Simulation summary

| Compound | Space group | Method | Result |
|---|---|---|---|
| SrCaY2O8 | Cm | r²SCAN | unit cell volume 338.9 Å³; number of formula units Z 2 |
| KNaZnCdBiSb | P3m1 | GGA-PBEsol | unit cell volume (6 atoms) 174.6 Å³ |
| C6H21AlN3P | Cc | PET-OMAD-S+D3(BJ) (machine-learned potential) | unit cell volume 1098 Å³; number of atoms in the cell 128 |
| YBiCu2S4 | P3m1 | r²SCAN | unit cell volume (Z = 1) 167.4 Å³; volume per atom 20.93 Å³ |
| Sr2InMoO6 | P21/c | r²SCAN+U | unit cell volume (20 atoms) 265.6 Å³ |
| zircon-type ZrSiO4 | - | HSE | unit cell volume 261.4 Å³; number of atoms in the cell 24 |
| MnCoP | P-62m | GGA-PBEsol | unit cell volume (9 atoms) 97.65 Å³ |
| W2AlN | P63/mmc | PET-OMat-S (machine-learned potential) | unit cell volume (8 atoms) 103.4 Å³ |